According to r²SCAN+rVV10, Mg2Cr2S5 (C2/m, no. 12) has a unit cell volume of 2619 Å³ and a number of atoms in the cell of 144. At the DFT-PBEsol level, Ag2HgSiS2Se2 (Fmm2, no. 42) shows a unit cell volume of 747.3 Å³ and a number of atoms in the cell of 32. According to DFT-r2SCAN, scheelite-type ScVO4 (I41/a) has a unit cell volume of 249.8 Å³ and a number of atoms in the cell of 24. At the r²SCAN+U level, LiNpCl5 (C2/c, no. 15) shows a unit cell volume (Z = 4) of 861.6 Å³. At the DFT-r2SCAN level, CsTiTcAs2 (I-4m2) shows a unit cell volume (Z = 2) of 249.8 Å³ and a volume per atom of 24.98 Å³. At the r²SCAN+rVV10 level, BiSc2O5 (P1) shows a unit cell volume of 204.5 Å³ and a number of formula units Z of 2. According to MACE-MPA-0 (machine-learned potential), Cu2In (Cmcm, no. 63) has a unit cell volume (12 atoms) of 185.4 Å³. According to vdW-DF-C09, PbCaTiSnO6 (F-43m, no. 216) has a unit cell volume (Z = 4) of 508.3 Å³ and a volume per atom of 12.71 Å³. At the HSEsol level, MnAl2O4 spinel (Fd-3m) shows a unit cell volume of 538.7 Å³ and a number of atoms in the cell of 56. According to rVV10, HfTeSe4 (P2/m, no. 10) has a unit cell volume of 164.8 Å³ and a number of atoms in the cell of 6. At the DFT-PBEsol level, Ti4Pt5Pd (P4/mmm, no. 123) shows a unit cell volume (10 atoms) of 149.2 Å³ and a volume per atom of 14.92 Å³. According to PET-MAD-S 1.6+D3(BJ) (machine-learned potential), Li3BiTe3 (R3c, no. 161) has a unit cell volume (hexagonal axes, Z = 6) of 1165 Å³. According to DFT-PBEsol, NaLiPbO3 (C2/m) has a unit cell volume of 293.3 Å³ and a number of atoms in the cell of 24. At the r²SCAN+D3(BJ) level, Hf3SnSe8 (P2/m) shows a unit cell volume (Z = 1) of 309.1 Å³. According to DFT-HSE06, CuAl7 (P4/mmm, no. 123) has a unit cell volume (8 atoms) of 125.2 Å³. According to DFT-HSE06, Er2InH2 (I4/mmm) has a unit cell volume of 167.5 Å³, a number of formula units Z of 2 and a volume per atom of 16.75 Å³.